[HISS+SOC] In₂Au (Fm-3m, cubic), +1.5% biaxial strain in the (110) plane: average DOS within approximately ±0.2 eV of the Fermi level = 0.283 states/eV per atom, mean Fermi velocity ⟨v_F⟩ = 13.20 10⁵ m/s, E_strain = 2.315 meV atom⁻¹, average of the two in-plane principal stresses (tension taken as positive) = 1.113 GPa
[r²SCAN with HSE06 band edges] HfRh3 on Ga2AsSb(110) (remark: this method failed its lab check): φ_Bn = 0.13 eV, φ_Bp = 0.28 eV
[r²SCAN + spin-orbit coupling] FrRhF6 (R-3): orbital moment per F atom (M ∥ c) = 0.004 Bohr magnetons, μ_orb of Rh (spins ∥ a) = 0.144 Bohr magnetons
[HSE] wurtzite manganese(II) oxide: calculated minimum direct band gap = 2.00 eV
[GGA-PBEsol] ZrPbSe₃ (Pm-3m, cubic): V/N = 27.5 Å3/atom
[r²SCAN] C₁₁H₇Cl₃N₂O (P-1, triclinic): band gap E_g neglecting spin-orbit coupling (r2SCAN) = 3.56 eV
[GGA-PBEsol] Ag2GaBSSe3 (P1) (remark: doubtful): orientationally averaged electronic relative permittivity ε_r,∞ = 9.193, directionally averaged long-wavelength refractive index = 3.032
[r²SCAN] PdCo₄Ta (F-43m, cubic): Ta-5d N(E_F) per eV per Ta atom = 0.76, Co-3d N(E_F) per eV per Co atom = 1.18, Pd-4d N(E_F) per eV per Pd atom = 0.38
[r²SCAN] La₃ONSe₂ (C2/m, monoclinic), at 600 K: κ_ph = 1.3 W/mK, lattice contribution to thermal conductivity in the isotopically pure limit = 1.4 W/mK, phonon thermal conductivity κ_ph in grains of size 100 nm = 1.1 W/mK, lattice thermal diffusivity = 0.81 mm²/s, C_V per unit volume = 1.66 MJ/(m³ K), heat-capacity-weighted mean anharmonic linewidth relative to frequency (%) = 4.7
[r²SCAN] RuNiAs₄ (P2/m, monoclinic): ρλ along the worst axis = 28.9 ×10⁻¹⁶ Ω m², transport spin polarization P_t = 19 %
[GFN1-xTB (tight binding)] In5P2As3 (Cm): lowest zone-centre optic mode frequency (negative when imaginary) = 26.06 cm^-1
[r²SCAN+rVV10] cubic YB₁₂(110)/cubic ZnTe(110) interface: shortest nearest-neighbor distance across the interface = 2.02 angstrom, dipole-induced potential shift at the interface = 0.918 eV
[r²SCAN+rVV10] ScTlP₂S₆ (Fdd2, orthorhombic): closest P–S contact distance = 2.02 angstrom, closest Sc–S contact distance = 2.57 angstrom, closest Tl–S contact distance = 3.16 angstrom
[r²SCAN] Pt₂NiCr (P4/mmm, tetragonal): DOS at E_F with SOC = 0.78 per eV per atom, spin-orbit-corrected cohesive energy E_coh = 4.87 eV per atom
[r²SCAN+rVV10] CuMnFeTe3 (P21/m): magnetic moment at the Mn site = 3.90 Bohr magnetons, magnetic moment at the Fe site = -2.98 Bohr magnetons
[PBEsol+DMFT] NiPtFe₄, (110)-cut slab, about 8 Å thick (on the ordered crystal's own axes), with Cu for the outermost Fe: calculated electronic band gap = 0.00 eV